First-principles data

## ψ-Au3In2
DFT-r2SCAN results
average net Bader charge per Au atom: -0.54 e
average net Bader charge per In atom: 0.81 e

## tetragonal PdZnInGa in I4mm
DFT-r2SCAN results
average net Bader charge per Pd atom: -0.62 e
average net Bader charge per Zn atom: 0.21 e
average net Bader charge per In atom: 0.06 e
average net Bader charge per Ga atom: 0.35 e